## monoclinic Ba3CeP6Th2 (C2/m)
r2SCAN+rVV10 shifted to the HSE06 gap results
theoretical blueshift of the absorption onset from the bandgap: 0.19 eV
direct absorption onset at α = 10 μm⁻¹: 1.19 eV
α_dir(589 nm): 27 per μm
theoretical maximum power conversion efficiency of a 0.5 μm thick solar cell from direct absorption: 24.0 %

## monoclinic Na3Pu2S6Sc (C2/m)
r2SCAN shifted to the HSE06 gap results
theoretical blueshift of the absorption onset from the bandgap: 0.05 eV
direct absorption onset at α = 10 μm⁻¹: 3.15 eV
α_dir(589 nm): 0.00 per μm
theoretical maximum power conversion efficiency of a 0.5 μm thick solar cell from direct absorption: 11.8 %

## monoclinic CrMgO6Pa (C2)
r2SCAN shifted to the HSE06 gap results
theoretical blueshift of the absorption onset from the bandgap: 0.26 eV
direct absorption onset at α = 10 μm⁻¹: 2.45 eV
α_dir(589 nm): 0.00 per μm
theoretical maximum power conversion efficiency of a 0.5 μm thick solar cell from direct absorption: 13.6 %

## SrLaAuSe2S (Cmcm)
r2SCAN+rVV10 shifted to the HSE06 gap results
theoretical blueshift of the absorption onset from the bandgap: 0.10 eV
direct absorption onset at α = 10 μm⁻¹: 2.98 eV
α_dir(589 nm): 0.28 per μm
theoretical maximum power conversion efficiency of a 0.5 μm thick solar cell from direct absorption: 18.0 %